Computed values

formula  space group  system  theory  calculated energy gap [eV]
Sc6HfZrO12  Pm  -  GGA-PBEsol  0.00
RuAg3Co2  P3m1  -  LDA  0.00
HfCoSi  Pnma  (001) surface, 7.0 Å film  HSE  0.00
Ag3CrS4  Pmn21  -  HSE  0.00
NiAs-type VS  P63/mmc, No. 194  under 5 GPa pressure  HSE  0.00
trigonal ordered Mg0.5Zn0.5S0.75Te0.25  P3m1, No. 156  -  HSE  1.14
orthorhombic AlY3Se2 (001) surface  Immm, No. 71  19.0 Å thick film  HSE  0.00
tetragonal ZnRh2Nb  P4/mmm, No. 123  with the lattice vectors of MoRh2Zn  HISS  0.00
tetragonal RuCaSb  P4/nmm, No. 129  -  r²SCAN  0.00
rhombohedral Al2Ga3Ag6  R-3m, No. 166  -  r²SCAN  0.00
rhombohedral Mg3Be4Se2Te5  R3m, No. 160  -  HSE  2.48
orthorhombic ordered Sn0.75Ge0.25O2  Pmmm, No. 47  -  WC  0.84